Computed values

Calculations on TmMoO4 [C2/c] with r²SCAN+U yield an average electron effective mass of 1.30 m_0.